Calculated properties

We ran r²SCAN+U on MnIn4Cr3O14 [#148] and found that its unit cell volume (hexagonal axes) is 698.9 Å³ and its number of atoms in the cell is 66.

We ran r²SCAN+rVV10 on InNaO [#123] and found that its unit cell volume is 48.35 Å³ and its number of formula units Z is 1.

We ran r2SCAN on Th2Bi [#140] and found that its unit cell volume is 389.2 Å³ and its number of formula units Z is 4.

When monoclinic CuO [#15] is calculated with r²SCAN0, the unit cell volume (Z = 4) is 81.52 Å³.

When Zr2TiSe2S4 [#164] is calculated with r²SCAN+rVV10, the unit cell volume is 203.8 Å³, the number of formula units Z is 1 and the volume per atom is 22.65 Å³.

We ran r²SCAN+U on CuMg2O3 [#71] and found that its unit cell volume (12 atoms) is 112.1 Å³.

When Na4SnO3 [#9] is calculated with PBEsol, the unit cell volume is 533.1 Å³ and the number of atoms in the cell is 32.

When Li3BiO4 [#139] is calculated with PBEsol, the unit cell volume (16 atoms) is 159.2 Å³.

We ran r2SCAN on SrTiCu [#129] and found that its unit cell volume (Z = 2) is 157.1 Å³.

We ran PET-OMAD-S (machine-learned potential) on ordered Sc2Se1.5Te1.5 [#5] and found that its unit cell volume (20 atoms) is 505.5 Å³ and its volume per atom is 25.28 Å³.

We ran OFR2 on Nb2Mo5W [#71] and found that its unit cell volume is 255.5 Å³ and its number of formula units Z is 2.

We ran MACE-MPA-0 (machine-learned potential) on BaSc2B2O7 [#155] and found that its unit cell volume (hexagonal axes) is 653.1 Å³, its number of formula units Z is 3 and its volume per atom is 18.14 Å³.

When Pd4In5Ga3 [P-43m] is calculated with r2SCAN, the unit cell volume is 242.5 Å³ and the number of formula units Z is 1.

When LiAlSiO4 [#82] is calculated with HSE06, the unit cell volume (14 atoms) is 161.1 Å³ and the volume per atom is 11.51 Å³.

When NbPtS3Se [#6] is calculated with HSE06+D3(BJ), the unit cell volume is 107.8 Å³ and the number of atoms in the cell is 6.

When MnCo8Pt2Pd [#38] is calculated with r2SCAN, the unit cell volume (24 atoms) is 297.3 Å³.